Simulation summary

[PBE0] BaCa2Y6O12 (P-6): unit cell volume (Z = 1) = 303.7 Å³
[DFT (PBEsol)] Sn3SiC4 (P-43m): volume of the unit cell = 114.6 Å³, number of atoms in the cell = 8, volume per atom = 14.33 Å³
[PET-MAD-S 1.6 (machine-learned potential)] scheelite-type YVO4: cell volume V = 284.3 Å³, number of formula units Z = 4
[DFT (PBEsol)] Zr2Co (I4/mcm): cell volume V = 212.0 Å³, number of formula units Z = 4
[DFT (PBEsol)] CoZn2Ge (P6_3/mmc): cell volume (8 atoms) = 108.2 Å³
[DFT (r2SCAN)] CuZnF5 (C2/c): conventional cell volume (28 atoms) = 328.7 Å³
[SOGGA11] AlSbO4 (Cmmm): unit cell volume (Z = 2) = 126.0 Å³, volume per atom = 10.50 Å³
[DFT (PBEsol)] Ga7N3Sb4 (R3): unit cell volume (hexagonal axes) = 811.2 Å³, number of atoms in the cell = 42
[DFT (r2SCAN)] La2Pd8B (Amm2): volume of the unit cell (22 atoms) = 390.5 Å³
[DFT (r2SCAN)] PaNiGa (P-62m): volume of the unit cell (9 atoms) = 155.7 Å³
[DFT (r2SCAN)] Ra3As2S8 (C2/c): volume of the conventional unit cell (Z = 4) = 1506 Å³, volume per atom = 28.97 Å³
[hybrid DFT (HSE06)] Al6C3N2 (R-3m): unit cell volume (hexagonal axes) = 368.6 Å³, number of atoms in the cell = 33
[vdW-DF2] chalcopyrite ZnSnAs2: unit cell volume = 461.4 Å³, number of formula units Z = 4
[hybrid DFT (HSE06)] La2Pd4Sn3Si (P-4m2): cell volume = 216.0 Å³, number of formula units Z = 1
[DFT (PBE)] TcSi (Pm-3m): conventional cell volume = 26.16 Å³, number of atoms in the cell = 2, volume per atom = 13.08 Å³
[PET-OMAD-S (machine-learned potential)] MgAl2P2 (P63/mmc): volume of the conventional unit cell = 193.4 Å³, number of formula units Z = 2, volume per atom = 19.34 Å³